Calculated properties

GeSeS [P21/c, No. 14], V_S center
functional: the study of a defect in HSE06 (with r2SCAN+rVV10's lattice and size correction)
defect's acceptor level by HSE06, above the valence-band top: 2.34 eV
distance of the S vacancy's deepest level from a band edge, by HSE06: 0.48 eV

In2TeSe [P-6m2, No. 187], V_In center
functional: the study of a defect in HSE06 (in r2SCAN+rVV10's lattice)
defect's acceptor level by HSE06, above the valence-band top: 0.24 eV
defect's deepest level by HSE06, from the nearer band edge: 0.24 eV